Q: What does DFT-r2SCAN give for a (10-10) slab of yttrium scandate (YScO3) (P6_3/mmc) (terminated by ScO2 over Y2O2)?
A: The surface energy is 1.25 J/m².

Task: estimate the DFT-r2SCAN result for Ba3Sc2O7 (I4/mmm).
Answer: Curie temperature 265 K, mean field temperature 368 K, Curie Weiss temperature 367 K and magnon bandwidth 1080 meV

Q: What does r2SCAN+SOC give for ZrAuCd4 (P6/mmm)?
A: The volume is 20.3 Å³ per atom.

Q: What does DFT-r2SCAN give for Ni5CuZn6 (Cmmm)?
A: The volume is 11.7 Å³ per atom.